compound, symmetry, theory, result
monoclinic zinc cadmium sulfide (Zn5Cd3S8), "Cm, no. 8", Stillinger-Weber (force field), unit cell volume 691.7 Å³; number of atoms in the cell 32
rhombohedral GeS3Sn4Te2, "R3m, no. 160", r2SCAN, unit cell volume (hexagonal axes) 812.7 Å³; number of atoms in the cell 30; volume per atom 27.09 Å³
orthorhombic magnesium zinc selenide (MgZnSe2), "Pmn21, no. 31", PET-OMat-S+D3(BJ) (machine-learned potential), unit cell volume 194.8 Å³; number of formula units Z 2
monoclinic BGaIn2N4, "Pm, no. 6", GFN1-xTB (tight binding), unit cell volume 105.2 Å³; number of formula units Z 1
trigonal tristrontium diarsenide, "P-3m1, no. 164", PBEsol, unit cell volume (Z = 1) 158.4 Å³
orthorhombic BHf3N2, "Immm, no. 71", r2SCAN, unit cell volume 147.8 Å³; number of formula units Z 2
alpha-PbO2-type tin(IV) oxide, "Pbcn, no. 60", CHGNet 0.3.0 (machine-learned potential), unit cell volume 148.6 Å³; number of atoms in the cell 12
rhombohedral lithium zinc arsenide (LiZn4As3), "R-3m, no. 166", r2SCAN, unit cell volume (hexagonal axes) 456.7 Å³; number of atoms in the cell 24; volume per atom 19.03 Å³
tetragonal Br3Cs2F2In, "P4/mmm, no. 123", r2SCAN+rVV10, unit cell volume (8 atoms) 240.5 Å³
monoclinic intermetallic Mn3Co2, "C2/c, no. 15", PET-OMat-S (machine-learned potential), unit cell volume 210.4 Å³; number of formula units Z 4
C12H20N2O2, P-1, r2SCAN+rVV10, unit cell volume (Z = 2) 581.8 Å³; volume per atom 8.080 Å³
tetragonal intermetallic Ag3In, "I4/mmm, no. 139", mBEEF, unit cell volume (8 atoms) 146.9 Å³; volume per atom 18.36 Å³